Simulation summary

chalcopyrite BeSiAs2 [I-42d]
functional: diffusion Monte Carlo on cohesion (with LDA's fixed nodes, against r2SCAN)
DMC correction to the cohesive energy: -0.09 eV atom⁻¹

wurtzite AlN [P63mc]
functional: diffusion Monte Carlo on cohesion (with LDA's fixed nodes, against r2SCAN)
DMC correction to the cohesive energy: 0.02 eV atom⁻¹

CaAs2O6 [P-31m]
functional: diffusion Monte Carlo on cohesion (with LDA's fixed nodes, against r2SCAN)
DMC correction to the cohesive energy: 0.04 eV atom⁻¹